First-principles data

Crystal  Space group  Theory  Result
Tl2CdBr4  Pbam  r2SCAN+rVV10  volume of the conventional unit cell 450.4 Å³; number of formula units Z 2
monoclinic HfPtZn  P2<sub>1</sub>/m  TM  conventional cell volume (Z = 2) 100.3 Å³